Calculated properties

r2SCAN+rVV10 shifted to the HSE06 gap run on TlS₃Cl (P-1) finished: static refractive index n(0) = 2.30, ion-clamped dielectric constant = 5.28, index of refraction n for 589 nm light = 2.43, birefringence in the long-wavelength limit = 0.451, birefringence Δn at 589 nm = 0.554, Abbe number (νd) = 12
r2SCAN run on CaTiSi2O7 (C2) finished: energy above hull (E_hull) = 29 meV/atom, cohesive energy = 6.48 eV per atom, ρ_calc = 3.38 g cm⁻³
PBEsol run on CaCuGa₆ (P4/mmm) finished: lowest zone-centre optic mode frequency (negative when imaginary) = 24.65 cm-1
r2SCAN+U run on GaCrTeO₆ (P4₂nm) finished: Ga 4s electron count per atom (filled states) = 0.5, DOS-weighted average of E − E_VBM over occupied Ga 4s states = -6.94 eV, Ga 4p electron count per atom (filled states) = 0.7, DOS-weighted average of E − E_VBM over occupied Ga 4p states = -4.97 eV, Cr 3d electron count per atom (filled states) = 4.0, DOS-weighted average of E − E_VBM over occupied Cr 3d states = -2.15 eV
r2SCAN with HSE06 band edges run on high-temperature clinoenstatite (magnesium metasilicate), silicon vacancy (remark: further charges may be stable) finished: zero-phonon line (ZPL) for electron capture at q = -3 = 2.61 eV, Franck–Condon shift for electron capture at charge -3 = 1.25 eV, average phonon energy for electron capture in charge state -3 = 85 meV, lower-bound estimate of the Huang–Rhys parameter S for electron trapping in charge state -3 = 14.7, classical activation energy for non-radiative electron capture by a centre of charge -3 = 0.37 eV, vertical emission energy for radiative electron capture by the -3 state = 1.36 eV
r2SCAN run on Y₆MgIn (P4/mmm) finished: bulk modulus B0 = 43 GPa
r2SCAN, at 300 K with vibrations run on Hf₃Ni₃Sb₄ (I-43d) finished: r2SCAN volume at 300 K including vibrational effects = 18.69 A^3/atom
HSE06 run on SrCa₇Co₆Fe₂O₂₄ (Amm2) finished: theoretical bandgap Eg for a single spin orientation = 1.83 eV
r2SCAN run on VZnAl₂ (P4/mmm) (remark: metallic, and in good metals electrons carry most of the heat) finished: K/G = 1.27, longitudinal acoustic velocity = 6.75 km s⁻¹, transverse sound velocity = 4.18 km s⁻¹, Debye sound velocity vD = 4.61 km s⁻¹, Debye characteristic temperature = 563 K, amorphous limit of the lattice thermal conductivity = 1.4 W/(m K)
r2SCAN run on BaSrSn (Pnma) finished: E(VB) − E(VB−1) = 0.14 eV
HSE06 + spin-orbit coupling run on Rh2S3 (Pbcn), holes finished: maximum power factor divided by relaxation time at 300 K with a Seebeck coefficient magnitude of at least 100 μV/K = 3.2 ×10¹⁰ W/(m K² s)
PBEsol run on Ba₂PdPtH₈ (C2/m) finished: electron band mass = 0.33 m₀
Boltzmann equation in the hybrid HSE06 run on Mg₂SeS (P-4m2), temperature: 300 finished: mean phonon thermal conductivity at 300 K from Boltzmann transport with the HSE06 hybrid functional = 20.26 W/(m K), phonon thermal conductivity κph at 300 K in the direction of poorest heat conduction, calculated with HSE06 = 17.4 W/(m K), max-to-min anisotropy ratio of the phonon thermal conductivity at 300 K from HSE06 BTE calculations = 1.25, mode-averaged relative phonon linewidth ⟨Γ/ω⟩ (HSE06 + BTE, 300 K) = 0.72 %, κC/(κP + κC) at 300 K (phonon BTE, HSE06) = 0.40 %
r2SCAN + spin-orbit coupling run on Be₂SnGeP₄ (I-4) finished: S (undoped, τ ∝ 1/DOS, 600 K) = 15 uV/K, S (undoped, τ ∝ 1/DOS, 900 K) = 5 uV/K
r2SCAN run on LaFe₂Ge₂ (101) surface (I4/mmm), outermost layer Ge, subsurface Fe finished: site-projected magnetic moment of the outermost Fe atoms = 2.51 μB
r2SCAN run on Hf₆CNO (P312), under uniaxial strain of -1.5% in the [1-100] direction finished: lattice parameter along the a axis = 5.550 Å, c-axis lattice parameter = 5.156 Å, ρ_calc = 13.31 g cm⁻³, mean nearest-neighbour distance = 2.240 Å, minimum first-shell distance around O = 2.271 Å, longest O bond length in the first coordination shell = 2.305 Å